KTi5Se8 [C2/m]
functional: HSE
highest Ti on-site moment magnitude within atom-centered spheres: 0.79 μ_B